Computed values

NaLi2Se9 (space group Imm2) / PBEsol / unit cell volume: 538.9 Å³ / number of formula units Z: 2